Computed values

When HfO4Zn2 (space group P4122) is calculated with HSE06, the formation energy is -2.37 eV/atom.
We ran r²SCAN on AsP2Sn3 (space group I4/mmm) and found that its density of states at the Fermi level with spin-orbit coupling is 0.32 per eV per atom.
When chalcopyrite ZnSiP2 (space group I-42d) is calculated with PET-OMat-S (machine-learned potential), the lattice thermal conductivity at 300 K, averaged over x, y and z is 25.34 W m-1 K-1, the κL (⊥ c, 300 K) is 25.32 W m-1 K-1, the κL along the c axis at 300 K is 25.38 W m-1 K-1 and the Tr(κL)/3 at 300 K with zero isotopic mass variance is 26.29 W m-1 K-1.
When interstitial Ga in ScGa7N8 (space group Cm) (in the growth that favours it most) is calculated with r²SCAN with HSE06 band edges (remark: further charges may be stable), the formation energy in the +2 charge state with the Fermi level at the valence band maximum is 1.55 eV and the formation energy in the +1 charge state with the Fermi level at the valence band maximum is 3.75 eV.
We ran r²SCAN+rVV10 on C12H15ClN4O8 (space group P-1) and found that its N 2p PDOS per atom integrated over occupied states is 2.2, its mean energy of the filled nitrogen 2p states measured from the valence band edge is -7.43 eV, its Cl 3p PDOS per atom integrated over occupied states is 5.1 and its mean energy of the filled chlorine 3p states measured from the valence band edge is -2.41 eV.
When In2Al3N5 (space group R3m) is calculated with r²SCAN, the minimum optical phonon frequency ω_min at the Γ point (imaginary modes negative) is 63.53 1/cm, the lattice thermal conductivity at 300 K, averaged over x, y and z is 72.35 W m-1 K-1, the κL (⊥ c, 300 K) is 90.67 W m-1 K-1 and the Tr(κL)/3 at 300 K with zero isotopic mass variance is 72.91 W m-1 K-1.
When C21H12Cl2N2O3 (space group P-1) is calculated with r²SCAN+rVV10, the formation energy relative to the convex hull is 315 meV per atom, the cohesion energy is 5.38 eV/atom and the calculated density is 1.64 g/cc.
When Cs3Rb3MgCl8 (space group R-3m) is calculated with r²SCAN+rVV10, the mean atomic volume is 38.0 Å3/atom.
We ran r²SCAN on PdTaTi3 (space group C2/m) and found that its free-carrier plasma frequency is 3.02 eV, its square root of the mean-square Fermi velocity is 2.73 ×10⁵ m/s, its resistivity–mean free path product (ρλ) is 15.3 ×10⁻¹⁶ Ω m², its minimum plasma energy ħω_p is 2.23 eV, its max. plasma freq. is 3.91 eV and its ρλ product along the best axis is 9.04 ×10⁻¹⁶ Ω m².
We ran r²SCAN on Bi2CeLi3 (space group P-3m1) and found that its elastic stiffness constant C11 is 84.5 GPa, its elastic stiffness constant C12 is 15.0 GPa, its elastic stiffness constant C13 is 18.3 GPa, its elastic stiffness constant C33 is 78.2 GPa, its elastic stiffness constant C44 is 29.5 GPa and its elastic stiffness constant C14 is -15.0 GPa.
We ran r²SCAN+rVV10 on C2H2N10Rb2 (space group P21/c) and found that its elastic stiffness constant C46 is -0.9 GPa.
We ran r²SCAN+rVV10 with HSE06 band edges on P213 RuSi(110) on C2/m MgV2O6(001) and found that its band offset VBM(RuSi) − VBM(MgV2O6) is 3.24 eV and its band offset CBM(RuSi) − CBM(MgV2O6) is -0.05 eV.
We ran r²SCAN+U on β-B4CoO7 and found that its Curie-Weiss temperature θCW is -13 K.
We ran r²SCAN+rVV10 on La2Pd2O5(110) with a barium magnesium tungstate (111) overlayer and found that its work of separation per unit area is 2.04 J/m^2, its d_min (film–substrate) is 2.25 angstrom and its interface dipole (ID) is -0.72 eV.
We ran GGA-PBEsol on BaSr2ZrAl2O9 (space group P-3m1) (-0.5% biaxial strain in the (0001) plane) and found that its minimum optical phonon frequency ω_min at the Γ point (imaginary modes negative) is 102.8 1/cm.
When Y3CdN (space group P4/mmm) is calculated with WC, the calculated electronic band gap is 0.00 eV.
When AgCuGa2O4 (space group P-6m2) is calculated with GGA-PBEsol, the minimum optical phonon frequency ω_min at the Γ point (imaginary modes negative) is 46.86 1/cm.
When MgPb2Sc2 (space group P4/mbm) is calculated with SevenNet-l3i5 (machine-learned potential) (remark: without LO-TO splitting), the highest phonon wavenumber at q = 0 (without LO–TO splitting) is 218 1/cm.
We ran r²SCANh on HfO12SnW2Zn2 (space group Pnc2) and found that its magnetic moment is 0.00 μB/atom.
We ran r²SCAN+rVV10 on tetragonal CsAuBr3 perovskite (space group I4/mmm) and found that its electric field gradient (EFG) Vzz at cesium nuclei is 0.37 ×10²¹ V/m², its cesium electric field gradient (EFG) asymmetry parameter is 0.00, its abs(CQ) for Cs is 0.031 MHz and its highest nuclear quadrupole resonance frequency of cesium is 0.007 MHz.
When ScAsS (space group P21/m) is calculated with r²SCAN, the magnetic moment is 0.00 μB/atom.
We ran r²SCAN on the (0001) facet of HfN2Sc (space group R-3m) (outermost layer a half layer of Sc, subsurface N) and found that its E_surf is 2.84 J/m^2.
We ran r²SCAN+rVV10 on RbYCuSe3 (space group P21/m) and found that its minimum copper–selenium bond distance d_min is 2.41 angstrom, its minimum yttrium–selenium bond distance d_min is 2.83 angstrom and its minimum rubidium–selenium bond distance d_min is 3.41 angstrom.
When AgN2O6 (space group P21/c) is calculated with r²SCAN+rVV10, the silver site moment is 0.45 μ_B.